Calculations on Ti2Ge [Pnma] with r2SCAN yield an elastic constant (C11) of 192 GPa, an elastic constant (C12) of 111 GPa, an elastic constant (C13) of 53.2 GPa, an elastic constant (C22) of 227 GPa, an elastic constant (C23) of 95.1 GPa and an elastic constant (C33) of 245 GPa. Calculations on Ge3As2Te6 [R-3m] with GW (G0W0 from HSE06) yield a theoretical least direct gap of 0.53 eV, a quasiparticle weight at valence top of 0.78, a quasiparticle weight at conduction bottom of 0.77, a theoretical band gap with spin-orbit coupling of 0.32 eV and a theoretical least direct gap with spin-orbit coupling of 0.32 eV. Calculations on Yb4Rh7Sb6 [Im-3m] with r2SCAN yield a reflectance (450 nm) of 48 %, a reflectance (550 nm) of 53 %, a reflectance (633 nm) of 53 % and a reflectance (650 nm) of 53 %. With r2SCAN, we obtain for FeV5 [No. 65] a density of 6.80 g/cm³. With vdW-DF3-opt2, we obtain for SnBa2 [No. 62] a theoretical band gap of 0.00 eV. With r2SCAN+rVV10, we obtain for PaPmSe4 [No. 12] a field gradient Vzz (Pa) of 21.3 ×10²¹ V/m² and a field gradient's asymmetry (Pa) of 0.28. Calculations on Ga2V4S7 [C2/m] with HSE06 yield a theoretical least direct gap of 1.48 eV. With r2SCAN+rVV10, we obtain for a-In13.4Sn11.4Zn11.4Zr3.1O60.6 (remark: a learned potential made the glass) a harmonic heat capacity (100 K) of 0.177 J/(g K), a harmonic heat capacity (150 K) of 0.259 J/(g K), a harmonic heat capacity (200 K) of 0.321 J/(g K), a harmonic heat capacity (250 K) of 0.367 J/(g K), a harmonic heat capacity (300 K) of 0.399 J/(g K) and a harmonic heat capacity (400 K) of 0.439 J/(g K).